Simulation summary

formula & space group & method & net moment [μB/atom] \\
\hline
tetragonal Ta-W compound Ta$_2$W & I4/mmm & r²SCAN & 0.00 \\